First-principles data

[r²SCAN+rVV10] MnCuZnP2 in Cm: cell volume per atom = 15.5 A^3/atom
[HSE06] Ba2Rh3IrSb4 in P-4m2: maximum absolute local magnetic moment on Rh (atomic-sphere integration) = 0.52 Bohr magnetons, maximum absolute local magnetic moment on Ir (atomic-sphere integration) = 0.41 Bohr magnetons